Calculated properties

r2SCAN + spin-orbit coupling run on ZrGeTe4 [#36] (remark: The undoped crystal's own electrons and holes change the coefficient by 10 μV/K or more up to 10¹⁹ per cm³ at 600 K and up to 10¹⁹ at 900 K, and the second set's often at heavier doping and lower temperature too. Those values, of which some even have their sign reversed, hang on the gap, and on giving electrons and holes the same relaxation time. r2SCAN usually makes a gap too narrow. HSE06 gives these bands a gap of 0.62 eV) finished: undoped Seebeck coefficient (c, 300 K) = 174 μV/K, undoped Seebeck coefficient (c, 600 K) = 64 μV/K
r2SCAN + spin-orbit coupling run on CdTe [#181] (remark: The undoped crystal's own electrons and holes change the coefficient by 10 μV/K or more up to 10¹⁹ per cm³ at 900 K, and the second set's often at heavier doping and lower temperature too. Those values hang on the gap, and on giving electrons and holes the same relaxation time. r2SCAN usually makes a gap too narrow. HSE06 gives these bands a gap of 0.81 eV) finished: undoped Seebeck coefficient (300 K) = -636 μV/K, undoped Seebeck coefficient (600 K) = -303 μV/K, undoped Seebeck coefficient (900 K) = -205 μV/K
r2SCAN + spin-orbit coupling run on SrBiO3 [#167] (remark: The undoped crystal's own electrons and holes change the coefficient by 10 μV/K or more up to 10²¹ per cm³ at 300 K, up to 10²¹ at 600 K and up to 10²¹ at 900 K, and the second set's often at heavier doping and lower temperature too. Those values hang on the overlap, and on giving electrons and holes the same relaxation time. r2SCAN can close a real gap. HSE06 gives these bands no gap) finished: undoped Seebeck coefficient (a, 300 K) = 4 μV/K, undoped Seebeck coefficient (a, 600 K) = 6 μV/K, undoped Seebeck coefficient (a, 900 K) = 4 μV/K, undoped Seebeck coefficient (c, 300 K) = 7 μV/K, undoped Seebeck coefficient (c, 600 K) = 10 μV/K, undoped Seebeck coefficient (c, 900 K) = 9 μV/K
HSE06 + spin-orbit coupling run on MgZrPt2Sb2 [#122] finished: undoped Seebeck coefficient (a, 300 K) = -140 μV/K, undoped Seebeck coefficient (a, 600 K) = 27 μV/K, undoped Seebeck coefficient (a, 900 K) = 80 μV/K, undoped Seebeck coefficient (c, 300 K) = 69 μV/K, undoped Seebeck coefficient (c, 600 K) = 62 μV/K, undoped Seebeck coefficient (c, 900 K) = 122 μV/K